r2SCAN+U, with HSE06's ε∞ run on wolframite-type FeVO4 (space group P2/c, monoclinic) finished: highest Γ-point phonon frequency including LO–TO splitting = 885 1/cm, birefringence Δn at zero frequency = 2.44